Simulation summary

compound	method	shortest distance across the interface [Å]	interface dipole barrier [eV]
I4/mcm Cr5B3(112) on Fdd2 Sr3As4(010)	r2SCAN+rVV10	2.14	1.64